tantalum carbide(10-10) surface (P6_3/mmc), slab: large; the study of adsorption in BEEF-vdW (on RPBE's structures); BEEF-vdW ensemble uncertainty in the O adsorption energy: 0.21 eV